First-principles data

At the r2SCAN level, BiAg2LaO2S2 [P4mm] shows a peak center of the strongest Raman line of 110 cm-1, a percentage contribution of the strongest mode to the total integrated Raman intensity of 27, a Raman scattering efficiency of the most intense mode of 1800 ×10⁻⁹ per cm per sr, a summed Raman efficiency ΣS_i (all peaks) of 6600 ×10⁻⁹ per cm per sr and an orientationally averaged clamped-ion permittivity of 7.83.
According to r2SCAN+rVV10, Au3TlSe2 [P-3m1] has a volume per atom of 26.2 Å³/atom.
According to r2SCAN+rVV10, AlMg2CuTe4 [I-42m] has a modulus of elasticity in shear of 18 GPa and an elastic modulus (E) of 47 GPa.
At the r2SCAN with HSE06 band edges level, Al_Zn in defect chalcopyrite zinc gallium selenide (Δμ at the growth limit of lowest defect ΔHf) shows a defect formation energy at mid-gap of -0.05 eV.